| Crystal | Space group | Case | Method | Remark | Result |
|---|---|---|---|---|---|
| MgHg2Cd2Te5 | I-4m2 | - | r2SCAN+rVV10 | - | electron DOS effective mass 0.077 m₀; effective density of states in the conduction band at room temperature 5.3e+17 per cm³; splitting between the lowest and second-lowest conduction bands 1.53 eV; mh* 0.65 m₀; density-of-states mass md* for holes 1.4 m₀; Nv at room temperature 4e+19 per cm³ |
| film of MgCu2(100) on NaCl(100) | - | - | r2SCAN+rVV10 | this method failed a lab check: work of separation | W_sep 0.355 J/m² |
| Sn3HfS3Se5 | P3m1 | - | LDA | doubtful: it includes the strain energy of another functional's geometry | E_form -0.66 eV atom⁻¹ |
| Fe3Ir2Pt | P4/mmm | - | r2SCAN | - | magnetic moment 0.00 μB per atom |
| P63mc GaN(10-10) on Immm LiC(101) | - | - | r2SCAN+rVV10 | - | W_sep 1.12 J/m²; closest atomic contact across the interface 1.94 Å; interface dipole 1.33 eV |
| calcium lutetium bismuth oxide Ca2LuBiO6 | P21/c | - | r2SCAN | - | VB1–VB2 splitting 0.00 eV |
| Rb5PTe | P4/mmm | - | HSE06 | - | calculated band gap 0.71 eV |
| Ta3PdZn2 intermetallic | P4/mmm | - | r2SCAN | - | electronic density of states near the Fermi level (within about 0.4 eV) 0.799 states/eV per atom; highest zone-center phonon frequency of the computed cell 215.2 cm^-1 |
| pyrite IrO2 | - | - | r2SCAN | - | vib. free energy (50 K) 81 meV atom⁻¹; vib. free energy (100 K) 80 meV atom⁻¹; vib. free energy (200 K) 74 meV atom⁻¹; vib. free energy (298 K) 62 meV atom⁻¹; vib. free energy (600 K) -9 meV atom⁻¹; vib. free energy (1000 K) -155 meV atom⁻¹ |
| tetragonal GeO2(100)/BaWO4(101) junction | - | - | r2SCAN+rVV10 with HSE06 band edges | - | hole barrier from GeO2 into BaWO4 -2.95 eV; electron barrier from BaWO4 into GeO2 -5.41 eV |
| ordered Sr0.5Ca0.5Ag | - | (110)-oriented film, around 11 Å in thickness | BEEF-vdW | - | electronic density of states near the Fermi level (within about 0.2 eV) 0.755 states/eV per atom |
| palladium gallium silicide PdGaSi | F-43m | - | r2SCAN | - | Pd 4d partial density of states at the Fermi level per eV per Pd atom 0.11; Ga 4s partial density of states at the Fermi level per eV per Ga atom 0.032; Ga 4p partial density of states at the Fermi level per eV per Ga atom 0.24; Si 3p partial density of states at the Fermi level per eV per Si atom 0.37 |
| PtTe2(0001)/SrSiO3(11-1) interface | - | - | r2SCAN+rVV10 with HSE06 band edges | this method failed a lab check: a barrier's change between two metals on one substrate | Schottky barrier Φn 2.79 eV; Schottky barrier Φp 3.67 eV |
| corundum (Al2O3) | - | Cu at an interstitial site next to a C atom occupying an O lattice site | HSE06 | the host may rearrange around C_O–Cu_i(+3); a level of C_O–Cu_i may be missing | Eb (C(O)^{2+} + Cu(i)^{1+} ⇌ (C(O)-Cu(i))^{3+}, > 0 is attractive) 0.91 eV |
| β-AlIn0.25Ga0.75O3/β-(Al0.75In0.25)2O3 heterostructure grown on β-Ga2O3(001) | - | - | a dielectric-dependent hybrid+SOC | - | electron barrier from β-AlIn0.25Ga0.75O3 into β-(Al0.75In0.25)2O3 0.243 eV; calculated band gap of β-AlIn0.25Ga0.75O3 5.706 eV; calculated band gap of β-(Al0.75In0.25)2O3 6.107 eV |
| HfFePd6 intermetallic | P4/mmm | biaxial ε∥ = -1.6%, (001) plane | PBEsol | - | energy relative to the unstrained structure 6.209 meV atom⁻¹; average in-plane normal stress (+ tensile, − compressive) -4.375 GPa |
| La2NH3 | C2/m | - | r2SCAN | - | average volume per atom 16.2 Å^3/atom |
| rock-salt TaC | Fm-3m | - | PBEsol | - | electronic density of states near the Fermi level (within about 0.4 eV) 0.310 states/eV per atom |
| hafnium molybdenum oxide Hf2MoO6 | P-1 | - | r2SCAN+U shifted to the HSE06 gap | - | long-wavelength limit of the optical refractive index n∞ 2.34; optical permittivity ε_opt 5.48; index of refraction at 589 nm 2.60; long-wavelength Δn 0.299; 589 nm birefringence 0.767; energy at which direct absorption first reaches 1 per micrometre 1.87 eV |
| Ta2P | I4/mcm | - | r2SCAN | - | average volume per atom 15.4 Å^3/atom |
| Nb5Mo intermetallic | Cmmm | - | optB86b-vdW | - | average volume per atom 17.5 Å^3/atom |
| magnesium mercury beryllium selenide MgHg2Be2Se5 | I-4m2 | - | PBEsol | - | E_form -0.57 eV atom⁻¹ |
| TaPt2Se3Te3 | Cm | (010) facet, thickness t = 7.7 Å | PBEsol | - | surface electron affinity χ 4.84 eV |
| BaGeTe2 | C2/c | - | r2SCAN+rVV10 | - | Vzz at the Ba nucleus 3.80 ×10²¹ V/m²; asymmetry parameter η of the Ba EFG tensor 0.95; Ba quadrupolar coupling magnitude 21.7 MHz; highest ν_NQR(Ba) 12.4 MHz; Vzz at the Ge nucleus 7.95 ×10²¹ V/m²; asymmetry parameter η of the Ge EFG tensor 0.09 |